We ran r²SCAN on NaNbO2F2 in P21/c and found that its energy above the convex hull is 0.0 meV/atom, its crystal binding energy relative to isolated atoms is 5.58 eV/atom and its density ρ is 3.88 g cm⁻³.

When Ba2Ag3US6 in C2/m is calculated with r²SCAN+rVV10, the energy above the convex hull is 39 meV/atom, the crystal binding energy relative to isolated atoms is 4.54 eV/atom, the density ρ is 5.90 g cm⁻³ and the DFT+SOC formation energy is -1.345 eV/atom.

When Bi2CoMnO6 in C2/c is calculated with r²SCAN+U, the energy above the convex hull is 22 meV/atom, the density ρ is 8.74 g cm⁻³ and the DFT+SOC formation energy is -1.418 eV/atom.

We ran r²SCAN+rVV10 on Ba3Sn2As4 in C2/c and found that its energy above the convex hull is 22 meV/atom, its crystal binding energy relative to isolated atoms is 3.87 eV/atom, its density ρ is 5.24 g cm⁻³ and its DFT+SOC formation energy is -1.000 eV/atom.

We ran r²SCAN+rVV10 on C7H9Br4NTi in Aea2 and found that its energy above the convex hull is 111 meV/atom, its crystal binding energy relative to isolated atoms is 4.51 eV/atom and its density ρ is 2.53 g cm⁻³.

We ran r²SCAN+rVV10 on Pb5SnSe6 in C2/m and found that its energy above the convex hull is 10 meV/atom, its crystal binding energy relative to isolated atoms is 3.56 eV/atom, its density ρ is 7.88 g cm⁻³ and its DFT+SOC formation energy is -0.541 eV/atom.

We ran r²SCAN on PmBN2 in R-3c (remark: 4f levels left out) and found that its energy above the convex hull is 0.0 meV/atom and its density ρ is 6.34 g cm⁻³.

We ran r²SCAN+rVV10 on KSn3Cl7 in C2/m and found that its energy above the convex hull is 82 meV/atom, its crystal binding energy relative to isolated atoms is 3.22 eV/atom, its density ρ is 3.48 g cm⁻³ and its DFT+SOC formation energy is -1.343 eV/atom.

When NaCa2NpO6 in R3 is calculated with r²SCAN, the energy above the convex hull is 53 meV/atom, the crystal binding energy relative to isolated atoms is 5.55 eV/atom, the density ρ is 5.02 g cm⁻³ and the DFT+SOC formation energy is -2.930 eV/atom.

We ran r²SCAN on Na2CaCeF8 in I-4m2 and found that its energy above the convex hull is 0.0 meV/atom, its crystal binding energy relative to isolated atoms is 5.04 eV/atom and its density ρ is 3.91 g cm⁻³.

We ran r²SCAN+U on KFeF4 (potassium tetrafluoroferrate(III)) in Pnma and found that its energy above the convex hull is 0.0 meV/atom and its density ρ is 3.14 g cm⁻³.

We ran r²SCAN+U on Fe2OF3 in Imma and found that its energy above the convex hull is 43 meV/atom and its density ρ is 4.41 g cm⁻³.

When CeMoF6 in P312 is calculated with r²SCAN+U, the energy above the convex hull is 80 meV/atom and the density ρ is 4.38 g cm⁻³.

We ran r²SCAN+rVV10 on LaPmBr5 in P21/m (remark: 4f levels left out) and found that its energy above the convex hull is 1 meV/atom, its density ρ is 5.25 g cm⁻³ and its net magnetisation without the 4f contribution is 0.00 μB per formula unit.

We ran r²SCAN on RbNaF2 in P4/nmm and found that its energy above the convex hull is 46 meV/atom, its crystal binding energy relative to isolated atoms is 3.76 eV/atom and its density ρ is 3.40 g cm⁻³.

When AuGaI2Br2 in P1 is calculated with r²SCAN+rVV10, the energy above the convex hull is 63 meV/atom, the crystal binding energy relative to isolated atoms is 2.59 eV/atom, the density ρ is 5.33 g cm⁻³ and the DFT+SOC formation energy is -0.453 eV/atom.

We ran r²SCAN+rVV10 on Th(NO3)2(OH)2·2H2O in C2/c and found that its energy above the convex hull is 0.0 meV/atom, its crystal binding energy relative to isolated atoms is 4.39 eV/atom, its density ρ is 3.97 g cm⁻³ and its DFT+SOC formation energy is -1.319 eV/atom.

When Rb2BiCuBr6 in Fm-3m is calculated with r²SCAN+rVV10, the energy above the convex hull is 39 meV/atom, the crystal binding energy relative to isolated atoms is 2.93 eV/atom, the density ρ is 4.76 g cm⁻³ and the DFT+SOC formation energy is -1.171 eV/atom.

When Na4Y3BiTe8 in R-3m is calculated with r²SCAN+rVV10, the energy above the convex hull is 4 meV/atom, the crystal binding energy relative to isolated atoms is 3.85 eV/atom, the density ρ is 5.24 g cm⁻³ and the DFT+SOC formation energy is -1.316 eV/atom.

When BaSmAgS3 in Cmcm is calculated with r²SCAN+rVV10 (remark: 4f levels left out), the energy above the convex hull is 0.0 meV/atom and the density ρ is 5.52 g cm⁻³.

When axinite-(Fe) (Ca2FeAl2HSi4BO16) is calculated with r²SCAN+U, the energy above the convex hull is 0.0 meV/atom and the density ρ is 3.32 g cm⁻³. In the lab, it shows a density of 3.3 g/cm³ (axinite).

We ran r²SCAN+rVV10 on AgClF2 in P-1 and found that its energy above the convex hull is 104 meV/atom, its crystal binding energy relative to isolated atoms is 2.52 eV/atom and its density ρ is 3.77 g cm⁻³.

We ran r²SCAN+rVV10 on Fr2SeO3 in P-3m1 and found that its energy above the convex hull is 0.0 meV/atom, its density ρ is 6.17 g cm⁻³ and its DFT+SOC formation energy is -1.581 eV/atom.

When SrGa2UCl8 in P2/m is calculated with r²SCAN+rVV10, the energy above the convex hull is 156 meV/atom, the crystal binding energy relative to isolated atoms is 3.88 eV/atom, the density ρ is 3.37 g cm⁻³ and the DFT+SOC formation energy is -1.845 eV/atom.